| Formula | Space group | Method | Result |
|---|---|---|---|
| K1 Li3 O4 Pb1 | No. 2 | r2SCAN | O 2p orbital occupancy per atom 5.2; centroid of the occupied O 2p PDOS (E_VBM = 0) -1.22 eV |
| Ba(OH)2·H2O | No. 26 | r²SCAN+rVV10 | Ba 5p orbital occupancy per atom 5.9; centroid of the occupied Ba 5p PDOS (E_VBM = 0) -10.12 eV; O 2p orbital occupancy per atom 5.2; centroid of the occupied O 2p PDOS (E_VBM = 0) -2.34 eV; H 1s orbital occupancy per atom 0.3; centroid of the occupied H 1s PDOS (E_VBM = 0) -5.78 eV |